Calculated properties

ReRuAlSi2 (#156) by DFT-r2SCAN => cell volume V 73.50 Å³, number of formula units Z 1
CaLaMg2 (P4/mmm) by DFT-r2SCAN => cell volume V 126.4 Å³, number of atoms in the cell 4, volume per atom 31.61 Å³
W8Cr (#139) by DFT-r2SCAN => cell volume V 278.4 Å³, number of atoms in the cell 18
GaAlB2P4 (#6) by PET-OMat-S (machine-learned potential) => cell volume V 128.9 Å³, number of formula units Z 1, volume per atom 16.11 Å³
Tl2MgMnF6 (Fm-3m) by r2SCAN+U => cell volume V 575.2 Å³, number of atoms in the cell 40
Al2Cu (#71) by DFT-PBE => cell volume V (Z = 2) 88.35 Å³
Li5Mn6O12 (#1) by DFT-HSE06 => cell volume V 219.2 Å³, number of formula units Z 1, volume per atom 9.530 Å³
YCu4Si2 (#139) by DFT-PBEsol => cell volume V (14 atoms) 192.7 Å³
LiCe2N3 (#71) by r2SCAN+rVV10 => cell volume V (12 atoms) 179.0 Å³
Ni4PtGaAs (#123) by DFT-PBEsol => cell volume V (Z = 1) 87.99 Å³
Li2WS4 (#121) by rev-vdW-DF2 => cell volume V (Z = 2) 338.0 Å³
K5Ru4Zn2As6 (#139) by r2SCAN+rVV10 => cell volume V 760.6 Å³, number of formula units Z 2
AgHg(BF4)F2 (#1) by r2SCAN+rVV10 => cell volume V (9 atoms) 126.9 Å³, volume per atom 14.10 Å³
K2Gd2Y2O3NI5 (#12) by HSEsol => cell volume V (60 atoms) 1570 Å³
La4N3 (#221) by DFT-r2SCAN => cell volume V (Z = 1) 146.7 Å³
Cs4Co2Fe2O9 (C2) by r2SCAN+rVV10 => cell volume V (Z = 2) 699.0 Å³